Calculated properties

formula  symmetry  functional  result
BaCsP  F-43m  r²SCAN  volume of the conventional unit cell 503.5 Å³; number of formula units Z 4
Cu5Sn  Cmmm  PET-OMat-S (machine-learned potential)  volume of the conventional unit cell (Z = 2) 163.0 Å³
TaNbN2  C2  PET-OMat-S+D3(BJ) (machine-learned potential)  volume of the conventional unit cell 259.2 Å³; number of atoms in the cell 24; volume per atom 10.80 Å³
AsBe2Sb3SiSn  P1  PET-MAD-S 1.6 (machine-learned potential)  volume of the conventional unit cell 197.7 Å³; number of atoms in the cell 8; volume per atom 24.71 Å³